Heusler ScPd₂Sn (Fm-3m, no. 225) / r2SCAN meta-GGA / total spin moment per formula unit: 0.00 μB